Calculated properties

According to r2SCAN with spin–orbit coupling, CuInI2Br2 (P1) has a Δ_SO of 0.19 eV, a valence-band spin splitting of 16 meV, a spin-splitting parameter α of the valence band of 0.19 eV Å, a spin splitting of the conduction band of 14 meV and a spin-splitting strength α in the conduction band of 0.33 eV Å. According to DFT-r2SCAN, Ca6O5F (C2/m) has an optical absorption per unit volume of a small spherical particle in water between 400 and 700 nm of 2.2 μm²/μm³ and an optical absorption per unit volume of a small spherical particle in water between 700 and 1350 nm of 43 μm²/μm³. According to DFT-PBEsol, rutile vanadium(IV) oxide (spins parallel) has a net magnetization of 0.33 μB per atom. According to DFT-r2SCAN, Na3Li2ReO6 (C2/m) has a Re quadrupolar coupling constant C_Q (absolute value) of 218 MHz and a highest ν_NQR(Re) of 60.5 MHz. According to DFT-r2SCAN, PdAuSe4 (C2/m) has a L* of 88, a CIE a* of -1, a b* of 2 and a chroma (C*_ab) of 2. At the DFT-PBEsol level, Ag2GaBS4 (I-4) shows a bulk modulus B of 86 GPa. According to DFT-r2SCAN, the (010) surface of Cu2MnSiS4 (Pmn21) (ending in 2 S over 2 Cu) has a calculated surface band gap of 1.66 eV. At the DFT-r2SCAN level, ZrCo5Ga7 (Imm2) shows a Zr 4d contribution to N(E_F) in states per eV per Zr atom of 0.78, a Co 3d contribution to N(E_F) in states per eV per Co atom of 0.78, a Ga 4s contribution to N(E_F) in states per eV per Ga atom of 0.033 and a Ga 4p contribution to N(E_F) in states per eV per Ga atom of 0.16. At the DFT-r2SCAN level, a pair made of a Mg-for-Si substitution and a Zr-for-Si substitution in quartz (silicon(IV) oxide) (P3_221) shows a binding energy of the complex ((Mg_Si-Zr_Si) (q = -2) from Mg_Si (q = -2) + Zr_Si (q = 0), isolated defects minus complex) of 0.01 eV. At the DFT-r2SCAN level, Ni3Sn-type Mg3Cd shows a rigidity modulus of 25.7 GPa, a Young's modulus E of 64.9 GPa, a Poisson ratio (ν) of 0.26, a theoretical density of 3.60 g/cc, a hydrostatic bulk modulus of 45.7 GPa and a universal anisotropy factor A_U of 0.17. At the DFT-r2SCAN level, Lu2FeAl3 (R-3m) shows an energy cost of the most favourable interchange of two atoms of different species of 0.18 eV. According to DFT-r2SCAN, SmPdIn (P-62m) has an electron-phonon coupling strength of 1.10, a percentage of the electron-phonon coupling constant λ from the three lowest branches of 25 %, a superconducting critical temperature T_c in the absence of 4f moments of 7.9 K, an anisotropic superconducting T_c neglecting 4f magnetic moments of 10 K, a McMillan T_c neglecting 4f magnetic moments of 7.9 K and an Allen–Dynes T_c neglecting 4f magnetic moments of 8.4 K. According to DFT-HSE06, NiIn2SnTe (P4/mmm) has a bandgap calculated with spin–orbit coupling (SOC) of 0.00 eV. At the r2SCAN+U+rVV10 level, K4NiBr6 (R-3c) shows a K 3p electron count per atom (filled states) of 6.0, a normalized first moment of the occupied K 3p projected density of states about the VBM of -11.99 eV, a Ni 3d electron count per atom (filled states) of 8.3, a normalized first moment of the occupied Ni 3d projected density of states about the VBM of -3.28 eV, a Br 4p electron count per atom (filled states) of 5.7 and a normalized first moment of the occupied Br 4p projected density of states about the VBM of -1.19 eV. According to r2SCAN shifted to the HSE06 gap with spin–orbit coupling, YBi2InO6 (P2_1/c) has a n(0) of 2.31, a high-frequency relative permittivity of 5.35, a real part of the complex refractive index at 589 nm of 2.42, a long-wavelength birefringence of 0.072, a birefringence Δn at 589 nm of 0.080 and an Abbe number of 17. At the r2SCAN shifted to the HSE06 gap level, Na2LiRhCl6 (R3) shows a n(0) of 1.77, a high-frequency relative permittivity of 3.14, a real part of the complex refractive index at 589 nm of 1.82, a long-wavelength birefringence of 0.020, a birefringence Δn at 589 nm of 0.026 and an Abbe number of 22. According to DFT-r2SCAN, an IrTe2/ZnO(10-10) Schottky contact has an interfacial energy σ of 0.98 J m-2. At the DFT-r2SCAN level, CaFe2P2(101) surface (I4/mmm) (P termination above Fe) shows a Δz of surface P (positive away from the slab center) of 0.01 Å. At the DFT-PBEsol level, Ta3NbN4 (Imm2) shows an average DOS within approximately ±0.2 eV of the Fermi level of 0.049 states/eV per atom. At the DFT-HSE06 level, the Cl interstitial in amorphous aluminum-nitrogen-oxygen (42.9 at.% Al, 14.3 at.% N and 42.9 at.% O) (mean over sites) (remark: this method failed its lab check in oxides; a learned potential made the glass; the carrier often lies away from the defect) shows an ε(+/-) − E_v of 1.42 eV and an E_c − ε(+/-) of 3.15 eV. At the r2SCAN+U level, Cu6CoF12 (P-1) shows an average Bader volume per Cu atom of 10.6 Å3, an average Bader volume per Co atom of 9.0 Å3 and an average Bader volume per F atom of 12.4 Å3. According to DFT-r2SCAN, Cu2Ga2SeS3(11-1) surface (C2) (CuGaSeS termination above Cu, from the bulk band edges) has a surface electron affinity χ of 4.12 eV. At the DFT-r2SCAN level, cubic perovskite ScRh3B shows a rigidity modulus of 104 GPa, a Young's modulus E of 268 GPa, a Poisson ratio (ν) of 0.29, a theoretical density of 8.84 g/cc, a hydrostatic bulk modulus of 214 GPa and a universal anisotropy factor A_U of 0.54. At the DFT-HSE06 level, Rb2GeF2Cl4 (C2/m) shows a lowest optical-branch frequency at the BZ center (negative for an imaginary mode) of -29.70 1/cm.